AlAgP2Se6 (C2) was studied in r²SCAN+rVV10 and r²SCAN, where its strongest Raman line equals 210 cm-1, its strongest Raman line percent of area equals 59, its strongest Raman line efficiency equals 15000 ×10⁻⁹ per cm per sr, its total Raman efficiency equals 25000 ×10⁻⁹ per cm per sr and its mean electronic permittivity equals 7.71.
Within DD-RSH-CAM, as a correction to r²SCAN+rVV10, a Ti3La4O12(0001) slab (R-3) is found to have a surface ionisation energy by DD-RSH-CAM of 6.64 eV and a surface electron affinity by DD-RSH-CAM of 1.16 eV.
Within DFT (r2SCAN), CaBaO2 (Pnma) is found to have a strongest Raman line of 110 cm-1, a strongest Raman line percent of area of 19, a strongest Raman line efficiency of 24 ×10⁻⁹ per cm per sr, a total Raman efficiency of 130 ×10⁻⁹ per cm per sr and a mean electronic permittivity of 3.79.
VZr11O24 (P1) was studied in r²SCAN+U and HSE06 (remark: signs depend on the cell's orientation), where its piezoelectric stress coefficient (e31) equals 0.10 C/m², its piezoelectric stress coefficient (e32) equals -0.13 C/m², its piezoelectric stress coefficient (e33) equals 0.41 C/m², its piezoelectric stress coefficient (e34) equals -0.03 C/m², its piezoelectric stress coefficient (e35) equals 0.01 C/m² and its piezoelectric stress coefficient (e36) equals 0.05 C/m².